Calculated properties

With r²SCAN+rVV10, we obtain for HfTaSe4 [C2/m] an E_f of -1.2 eV/atom.
With DFT (r2SCAN), we obtain for Sr2Pd5Sn3 [Ibam] a Pd 4d PDOS per atom integrated over occupied states of 9.5, a centre of gravity of the occupied Pd 4d states with respect to the Fermi energy of -2.92 eV, a Sn 5s PDOS per atom integrated over occupied states of 1.5, a centre of gravity of the occupied Sn 5s states with respect to the Fermi energy of -7.65 eV, a Sn 5p PDOS per atom integrated over occupied states of 2.9 and a centre of gravity of the occupied Sn 5p states with respect to the Fermi energy of -2.90 eV.
Calculations on 1T-TiSe2 with r²SCAN + spin-orbit coupling (remark: The undoped crystal's own electrons and holes change the coefficient by 10 μV/K or more up to 10²⁰ per cm³ at 300 K, up to 10²¹ at 600 K and up to 10²¹ at 900 K, and the second set's often at heavier doping and lower temperature too. Those values, of which some even have their sign reversed, hang on the overlap, and on giving electrons and holes the same relaxation time. r2SCAN can close a real gap. HSE06 gives these bands no gap) yield an intrinsic electrical conductivity in the a direction divided by the relaxation time at 300 K of 71 ×10¹⁸ per Ω m s, an intrinsic electrical conductivity in the a direction divided by the relaxation time at 600 K of 78 ×10¹⁸ per Ω m s, an intrinsic electrical conductivity in the a direction divided by the relaxation time at 900 K of 88 ×10¹⁸ per Ω m s, a σcc/τ at zero doping and T = 300 K of 12 ×10¹⁸ per Ω m s, a σcc/τ at zero doping and T = 600 K of 15 ×10¹⁸ per Ω m s and a σcc/τ at zero doping and T = 900 K of 19 ×10¹⁸ per Ω m s.
With the Hubbard-I limit (on PBEsol, with multiplets scaled as the lanthanides' are), we obtain for LiNpSb2 [P4/nmm] a valence state of the f-block ion (Hubbard-I limit) of 3 and an energy to transfer an electron from the valence band to the f shell (Hubbard-I) of 3.6 eV.
Calculations on Li4SnSiS6 [P1] (+4.5% uniaxial strain along [100], other dimensions held) with DFT (PBEsol) yield a strong-absorption edge at α = 10 × 10⁴ cm⁻¹ of 2.580 eV, a spectral reflectance at 589 nm of 19.93 %, a RI at 589 nm of 2.613, an optical extinction coefficient at a wavelength of 589 nm of 0.001, a RI at 193 nm of 2.132 and an optical extinction coefficient at a wavelength of 193 nm of 1.419.
With r²SCAN+rVV10, we obtain for the 121Sb Mössbauer spectrum of Sn5Sb4Se [I4/mmm] a mean IS (vs. InSb) of -1.21 mm/s.
Calculations on Y2NiZnC [P4/mmm] with DFT (r2SCAN) yield an EFG Vzz (Zn) of -2.50 ×10²¹ V/m², an EFG asymmetry parameter η at the Zn site of 0.00, an unsigned quadrupole coupling constant (QCC) of Zn of 7.37 MHz, a frequency of the uppermost Zn NQR line of 2.21 MHz, an EFG Vzz (C) of -1.96 ×10²¹ V/m² and an EFG asymmetry parameter η at the C site of 0.00.
Calculations on CsEuTe2 [P63/mmc] (+2.4% uniaxial strain along [0001]) with DFT (r2SCAN) yield a calculated VBM–CBM gap of 0.0 eV.
With DFT (r2SCAN), we obtain for Y4Ni3Ir [Pmm2] a bulk elastic modulus of 88 GPa.
With DFT (r2SCAN), we obtain for AgIn4Sn [Fddd] an imaginary part of the dielectric constant due to interband transitions at 3 eV of 6.1 and an imaginary part of the dielectric constant due to interband transitions at 5 eV of 1.7.
With DFT (r2SCAN), we obtain for ZnSeO4 [I-4] an elastic modulus c16 of 0.4 GPa.
Calculations on AlSb [P42/mnm] with hybrid DFT (HSE06) yield a median ħω of optical transitions of 4.348 eV.